Calculated properties

1. SrMgAu2Ge2 (space group P-3m1): r2SCAN meta-GGA permittivity at 633 nm (ε1) -2.5, permittivity at 633 nm (ε2) 14
2. PdNi$_2$Cd$_3$ (space group P4/mmm, No. 123): r2SCAN meta-GGA density of states within about 0.4 eV of the Fermi level 0.412 states/eV per atom, highest zone-centre vibration of the computed cell 203.3 cm⁻¹
3. B$_2$NP (space group Pmn2$_1$, No. 31): PBEsol+D3 volume 8.6 Å³/atom
4. MgCu$_2$SiTe$_3$S (space group Pc, No. 7): DFT (PBEsol) onset of strong absorption (10 per μm) 1.942 eV, reflectance at 589 nm 35.63 %, refractive index at 589 nm 3.823, extinction coefficient at 589 nm 0.705, refractive index at 193 nm 1.656, extinction coefficient at 193 nm 2.162
5. AgAu$_3$Sc$_4$O$_8$ (space group R$\bar{3}$m, No. 166): HSE06 hybrid DFT magnetic moment 0.00 μB/atom
6. Y$_2$RhPd (space group P4/mmm, No. 123): r2SCAN meta-GGA absorption of a small sphere in water (400 to 700 nm) 26 μm²/μm³, absorption of a small sphere in water (700 to 1350 nm) 6.3 μm²/μm³
7. BaMnMo$_2$O$_8$ (space group R$\bar{3}$, No. 148): r²SCAN+U electron density of states mass 10 m_e, effective density of conduction states at 300 K 7.9e+20 per cm³, distance to the next conduction band of its spin 0.00 eV, hole mass 12 m_e, hole density of states mass 9.9 m_e, effective density of valence states at 300 K 7.9e+20 per cm³
8. Ba2Pt2Sn (space group C2/c): r2SCAN meta-GGA mean Bader basin volume (Ba) 26.4 Å³, mean Bader basin volume (Pt) 28.1 Å³, mean Bader basin volume (Sn) 28.6 Å³
9. KCoBr$_4$ (space group Fddd, No. 70): r²SCAN+U+rVV10 magnetic moment 0.00 μB/atom
10. SrPbHg$_2$F$_8$ (space group I$\bar{4}$m2, No. 119): HSE06 hybrid DFT calculated least direct gap 4.41 eV, calculated band gap with spin-orbit coupling 3.70 eV, calculated least direct gap with spin-orbit coupling 4.36 eV
11. Ti$_2$MoNi (space group Fm$\bar{3}$m, No. 225): r2SCAN meta-GGA interband ε2 (0.5 eV) 87, interband ε2 (0.75 eV) 70, interband ε2 (1 eV) 68, interband ε2 (1.25 eV) 50, interband ε2 (1.5 eV) 38, interband ε2 (2 eV) 25
12. Al12O17 (space group P63mc), (10-10) surface: r2SCAN meta-GGA surface ionization energy 4.48 eV
13. Bi$_3$Sb$_2$Te$_2$ (space group C2/m, No. 12): DFT (PBEsol) formation energy -0.02 eV/atom
14. Hf2MnCoIr2Al2 (space group P-4m2): r2SCAN meta-GGA nearest neighbours (Co–Al) 2.68 Å, nearest neighbours (Hf–Co) 2.68 Å, nearest neighbours (Hf–Ir) 2.68 Å, nearest neighbours (Ir–Al) 2.68 Å, nearest neighbours (Hf–Mn) 2.74 Å
15. C$_{16}$H$_{11}$N$_3$O$_2$ (space group P$\bar{1}$, No. 2): r²SCAN+rVV10 shifted to the HSE06 gap refractive index at long wavelengths 1.92, electronic permittivity 3.69, refractive index at 589 nm 2.07, birefringence at long wavelengths 0.646, birefringence at 589 nm 0.866, onset of direct absorption at 1 per μm 2.83 eV
16. La6CoTl2 (space group Amm2), gap: HSE06: Meep, on r²SCAN+rVV10 mask's difference in best focus between two pitches 13.5 nm, contrast of the mask's dense lines 92.9 %